{"formula": "AgIn4(110) slab", "sg": "I4/m", "case": "14.6 Å thick layer", "xc": "optB88-vdW", "remark": "doubtful: the k-mesh, or the interpolation on it, may be too coarse", "electronic DOS in a window of about ±0.2 eV centered on the Fermi energy [states/eV per atom]": 0.455}
{"formula": "CsLi2Cl3", "sg": "P-4m2", "xc": "r2SCAN-L", "cell volume per atom [Å³ per atom]": 24.5}
{"formula": "glassy SiLaBaKOx (Si:La:Ba:K = 75:11:8:6)", "xc": "r2SCAN+rVV10", "remark": "a learned potential made the glass", "300 K min. thermal conductivity (Cahill-Pohl) [W/m·K]": 0.84, "Cahill–Pohl κ_min in the high-temperature limit [W/m·K]": 0.92, "longitudinal sound velocity v_l [km s⁻¹]": 4.66, "transverse sound velocity [km s⁻¹]": 2.67}
{"formula": "Sr2InSbS5", "sg": "Cmc21", "xc": "r2SCAN+rVV10", "number of 3p electrons per sulfur atom in filled states": 4.9, "occupied S 3p band center relative to the valence band maximum [eV]": -2.61}
{"formula": "SrLa4Bi5", "sg": "Immm", "xc": "r2SCAN+rVV10", "CIE L*": 63, "CIELAB a*": 3, "b*": -6, "C*": 7}
{"formula": "Zr2N2Te", "sg": "Immm", "xc": "DFT (r2SCAN)", "CBM effective mass [m0]": 0.47}
{"formula": "Sr3Ge2N2", "sg": "P21/m", "case": "holes", "xc": "r2SCAN with spin–orbit coupling", "remark": "The undoped crystal's own electrons and holes change the coefficient by 10 μV/K or more up to 10²¹ per cm³ at 300 K, up to 10²¹ at 600 K and up to 10²¹ at 900 K, and the second set's often at heavier doping and lower temperature too. Those values, of which some even have their sign reversed, hang on the overlap, and on giving electrons and holes the same relaxation time. r2SCAN can close a real gap. HSE06 gives these bands no gap", "thermoelectric power (TEP) at room temperature with doping of 1e+18 per cubic centimetre [μV K⁻¹]": -3, "thermoelectric power (TEP) at room temperature with doping of 1e+19 per cubic centimetre [μV K⁻¹]": -3, "thermoelectric power (TEP) at room temperature with doping of 1e+20 per cubic centimetre [μV K⁻¹]": -3, "thermoelectric power (TEP) at room temperature with doping of 1e+21 per cubic centimetre [μV K⁻¹]": -6}
{"formula": "CoPO4·H2O", "sg": "C2/c", "xc": "r2SCAN+U", "CBM effective mass [m0]": 17.00}
{"formula": "Cs2AgBiCl6", "sg": "I4/m", "xc": "DFT (PBEsol)", "CBM effective mass [m0]": 0.38}
{"formula": "Sc(HCO2)3", "sg": "R-3c", "xc": "hybrid DFT (HSE06)", "calculated lowest direct bandgap [eV]": 5.56, "calculated band gap in the presence of spin-orbit coupling [eV]": 5.54}
{"formula": "Li5AsO", "sg": "Pnma", "xc": "r2SCAN+rVV10", "cell volume per atom [Å³ per atom]": 12.1}
{"formula": "zinc-blende ZnSe", "sg": "F-43m", "xc": "HSE06+D3", "remark": "of the electrons alone, at long wavelengths", "refraction index": 2.45, "Δn": 0.000, "experiment": "refractive index 2.4 (at 2500 nm)"}
{"formula": "VTeF2", "sg": "P2/c", "xc": "r2SCAN+U+rVV10", "V 3d contribution to N(E_F) in states per eV per V atom": 0.20, "Te 5s contribution to N(E_F) in states per eV per Te atom": 0.024, "Te 5p contribution to N(E_F) in states per eV per Te atom": 0.53, "F 2p contribution to N(E_F) in states per eV per F atom": 0.008}
{"formula": "vistepite (Mn4SnH2Si4B2O18)", "case": "recoil-free γ-ray resonance absorption by tin-119", "xc": "DFT (r2SCAN)", "Sn isomer shift relative to CaSnO3 or SnO2 [mm/s]": 0.03, "quadrupole splitting ΔE_Q of Sn [mm/s]": 0.37, "EFG V_zz (Sn) [×10²¹ V/m²]": -3.99, "EFG asymmetry parameter η at the Sn site": 0.89}
{"formula": "Hf4C2TeS", "sg": "P-6m2", "xc": "DFT (r2SCAN)", "EFG V_zz (C) [×10²¹ V/m²]": 0.23, "EFG asymmetry parameter η at the C site": 0.00, "EFG V_zz (Te) [×10²¹ V/m²]": 16.2, "EFG asymmetry parameter η at the Te site": 0.00, "EFG V_zz (S) [×10²¹ V/m²]": 2.08, "EFG asymmetry parameter η at the S site": 0.00}
{"formula": "CaHfO3/LaGa0.5In0.5O3 on K0.5Ag0.5TaO3(001)", "xc": "a dielectric-dependent hybrid with spin–orbit coupling", "ΔE_v (CaHfO3 relative to LaGa0.5In0.5O3) [eV]": -0.371, "calculated bandgap of CaHfO3 [eV]": 6.713, "calculated bandgap of LaGa0.5In0.5O3 [eV]": 5.432}